crystal & space group & system & theory & remark & Seebeck coefficient at 900 K and a carrier concentration of 1e+18 cm⁻³ [uV/K] & Seebeck coefficient at 900 K and a carrier concentration of 1e+19 cm⁻³ [uV/K] & Seebeck coefficient at 900 K and a carrier concentration of 1e+20 cm⁻³ [uV/K] & Seebeck coefficient at 900 K and a carrier concentration of 1e+21 cm⁻³ [uV/K] \\
\hline
HfTiO4 & P-1 & holes & HSE06 + spin-orbit coupling & - & 852 & 653 & 456 & 264 \\
Y3NbO7 & P-1 & holes & HSE06 + spin-orbit coupling & - & 827 & 629 & 431 & 235 \\
K2Cd(SeO3)2 & R-3m & free holes & r2SCAN + spin-orbit coupling & The holes are so heavy that they may hop rather than move in bands, which the calculation assumes & 840 & 642 & 443 & 243 \\
CaCuTeF & P4/nmm & free holes & HSE06 + spin-orbit coupling & - & 673 & 476 & 286 & 129 \\
KTbS2 & R-3m & electron carriers & r2SCAN + spin-orbit coupling & - & -682 & -484 & -289 & -119 \\
AlF3 & Cmcm & free holes & r2SCAN + spin-orbit coupling & The holes are so heavy that they may hop rather than move in bands, which the calculation assumes & 857 & 659 & 461 & 263 \\
SrAu2SnS4 & I222 & holes & r2SCAN + spin-orbit coupling & The undoped crystal's own electrons and holes change the coefficient by 10 μV/K or more up to 10¹⁸ per cm³ at 900 K, and the second set's often at heavier doping and lower temperature too. Those values hang on the gap, and on giving electrons and holes the same relaxation time. r2SCAN usually makes a gap too narrow. HSE06 gives these bands a gap of 1.50 eV & 578 & 394 & 203 & 55 \\
TiTa(PO4)3 & R3c & holes & HSE06 + spin-orbit coupling & The holes are so heavy that they may hop rather than move in bands, which the calculation assumes & 818 & 620 & 422 & 224 \\
SnS2 & Fd-3m & electron carriers & HSE06 + spin-orbit coupling & - & -627 & -430 & -237 & -84 \\
Nd2O2(CN2) & P-3m1 & electron carriers & HSE06 & - & -720 & -523 & -329 & -151 \\
rhombohedral perovskite CsGeBr3 & - & electron carriers & r2SCAN + spin-orbit coupling & - & -610 & -416 & -245 & -115 \\
SrNb2V2O11 & Cm & electrons & HSE06 + spin-orbit coupling & - & -754 & -556 & -361 & -185 \\